Calculated properties

According to spin-polarised G₀W₀@HSE06, TlFeO3 (space group Pnma) (start: HSE06) has an energy of the lowest unoccupied d state relative to the CBM (G0W0 on HSE06) of 1.59 eV.